DFT results

[r²SCAN+rVV10] PdLa4Te3 in Cmmm: average Bader charge of La = 1.51 e, average Bader charge of Pd = -1.82 e, average Bader charge of Te = -1.41 e
[r²SCAN+U] CoAc2LiO6 in I4/mmm: average Bader charge of Li = 0.90 e, average Bader charge of Co = 1.77 e, average Bader charge of Ac = 2.30 e, average Bader charge of O = -1.21 e
[r²SCAN+rVV10] Ba(AsF6)2 (barium hexafluoroarsenate) in P1: average Bader charge of Ba = 1.79 e, average Bader charge of As = 3.25 e, average Bader charge of F = -0.69 e
[r²SCAN] Ag4LiF5 in I4: average Bader charge of Li = 0.92 e, average Bader charge of Ag = 0.72 e, average Bader charge of F = -0.76 e
[r²SCAN+U] triple perovskite barium nickel niobate: average Bader charge of Ba = 1.59 e, average Bader charge of Ni = 1.37 e, average Bader charge of Nb = 2.80 e, average Bader charge of O = -1.31 e
[r²SCAN] BiGa8As7 in F-43m: average Bader charge of Ga = 0.70 e, average Bader charge of Bi = -0.37 e, average Bader charge of As = -0.75 e
[r²SCAN] AgSc3C in I4/mcm: average Bader charge of Sc = 1.56 e, average Bader charge of Ag = -2.30 e, average Bader charge of C = -2.38 e
[r²SCAN] Sn5In in Cmmm: average Bader charge of In = 0.13 e, average Bader charge of Sn = -0.03 e
[r²SCAN] NaBC4N4 (sodium tetracyanoborate) in Fd-3m: average Bader charge of Na = 0.90 e, average Bader charge of B = 2.13 e, average Bader charge of C = 0.59 e, average Bader charge of N = -1.35 e
[r²SCAN+rVV10] YNaK2Br6 in P2_1/c: average Bader charge of K = 0.86 e, average Bader charge of Na = 0.88 e, average Bader charge of Y = 2.10 e, average Bader charge of Br = -0.78 e
[r²SCAN+rVV10] BiHSe2O6 in Cmc2_1: average Bader charge of Bi = 2.05 e, average Bader charge of H = 0.58 e, average Bader charge of Se = 2.11 e, average Bader charge of O = -1.14 e
[r²SCAN+rVV10] HfCuFrSe3 in P2_1/m: average Bader charge of Fr = 0.81 e, average Bader charge of Cu = 0.34 e, average Bader charge of Hf = 2.08 e, average Bader charge of Se = -1.08 e
[r²SCAN] CuKF4 in P2_1/c: average Bader charge of K = 0.92 e, average Bader charge of Cu = 1.61 e, average Bader charge of F = -0.63 e
[r²SCAN] MgTaNbO6 in P21212: average Bader charge of Mg = 1.78 e, average Bader charge of Ta = 3.01 e, average Bader charge of Nb = 2.86 e, average Bader charge of O = -1.27 e
[r²SCAN] Ta2PaK3O9 in P-3m1: average Bader charge of K = 0.84 e, average Bader charge of Pa = 2.97 e, average Bader charge of Ta = 3.04 e, average Bader charge of O = -1.29 e
[r²SCAN+rVV10] TiCs2Cl2F4 in C2/m: average Bader charge of Cs = 0.91 e, average Bader charge of Ti = 2.41 e, average Bader charge of Cl = -0.67 e, average Bader charge of F = -0.72 e
[r²SCAN+rVV10] SnGe2Te3 in P-3m1: average Bader charge of Sn = 0.67 e, average Bader charge of Ge = 0.43 e, average Bader charge of Te = -0.51 e
[r²SCAN] CaMg4Si3 in P4/mmm: average Bader charge of Ca = 1.42 e, average Bader charge of Mg = 1.54 e, average Bader charge of Si = -2.52 e
[r²SCAN] CmAsO3 in P2_1/m: average Bader charge of Cm = 2.20 e, average Bader charge of As = 1.71 e, average Bader charge of O = -1.30 e
[r²SCAN] TaPd2Zn in P4/mmm: average Bader charge of Ta = 1.03 e, average Bader charge of Pd = -0.72 e, average Bader charge of Zn = 0.40 e
[r²SCAN] Al2Ga5Zn in P-1: average Bader charge of Zn = -0.03 e, average Bader charge of Ga = -0.27 e, average Bader charge of Al = 0.69 e
[r²SCAN] RhPdCuSe4 in Imma: average Bader charge of Cu = 0.47 e, average Bader charge of Pd = 0.34 e, average Bader charge of Rh = 0.38 e, average Bader charge of Se = -0.30 e
[r²SCAN] PaAgS3 in Pmc2_1: average Bader charge of Ag = 0.50 e, average Bader charge of Pa = 2.28 e, average Bader charge of S = -0.93 e
[r²SCAN+U] VSb3P6O24 in P1: average Bader charge of V = 2.12 e, average Bader charge of Sb = 3.29 e, average Bader charge of P = 3.91 e, average Bader charge of O = -1.48 e